r2SCAN with HSE06 band edges predicts that TiN on top of diamond (110) (remark: this method failed its lab check) has an electron barrier of 4.50 eV and a hole barrier of 0.79 eV.
r2SCAN+rVV10 with HSE06 band edges gives the hexagonal Os (0001)/cubic CdO (100) contact, coincidence cell 2 (remark: this method failed a lab check: a barrier's change between two metals on one substrate) an electron barrier of -0.986 eV and a hole barrier of 1.86 eV.
r2SCAN with hybrid band edges predicts that an a-Ti0.6Nd0.4O1.8/InGaP2 gate stack (remark: a learned potential made the glass; this method failed its lab check; 4f levels left out) has an electron barrier of 1.099 eV and a hole barrier of 2.197 eV.
r²SCAN gives H as an interstitial at the interface of C49-TiSi2(010) on Si(001) (1.69×10¹⁴ per cm²) (remark: another sort of site lies lower; an idealized interface; this method failed its lab check) an electron barrier of 0.42 eV and a hole barrier of 0.36 eV.
r2SCAN with hybrid band edges gives amorphous Sc0.6La0.4O1.5 on Si (remark: a learned potential made the glass; this method failed its lab check) an electron barrier of 1.966 eV and a hole barrier of 2.535 eV.
r2SCAN with HSE06 band edges gives CaSi on top of Si (001), with segregated F (remark: this method failed its lab check) an electron barrier of 0.61 eV and a hole barrier of 0.51 eV.
r2SCAN+rVV10 with HSE06 band edges gives the hexagonal NbN (10-11)/orthorhombic Cs2S3 (010) contact (remark: this method failed a lab check: a barrier's change between two metals on one substrate) an electron barrier of 0.22 eV and a hole barrier of 2.20 eV.
r2SCAN+rVV10 with HSE06 band edges predicts that Ni (001) on top of YVO4 (100) (zircon structure) has an electron barrier of 0.46 eV.
r2SCAN+rVV10 with HSE06 band edges gives Au(111) on SnO2-ended BaSnO3(001) (cubic perovskite structure) an electron barrier of 0.70 eV.
r2SCAN+rVV10 with HSE06 band edges gives the ML α-In2Se3 (octahedral In down)/NiAl (110) interface (remark: the sheet didn't stay whole; this method failed a lab check: a barrier's change between two contacts, against spectra) an electron barrier of -0.136 eV and a hole barrier of 1.674 eV.
r2SCAN with HSE06 band edges gives PtSi on top of InAlAs2 (110) (remark: this method failed a lab check: a barrier's change between two contacts on one III–V crystal; this method failed a lab check: a barrier's change between two nitrides or other such compounds on Si or Ge) an electron barrier of 0.54 eV and a hole barrier of 0.82 eV.
r2SCAN+rVV10 with HSE06 band edges predicts that the monoclinic Ni3Sn4 (100)/orthorhombic Au2O3 (010) contact (remark: this method failed a lab check: a barrier's change between two metals on one substrate) has an electron barrier of 1.04 eV and a hole barrier of 1.46 eV.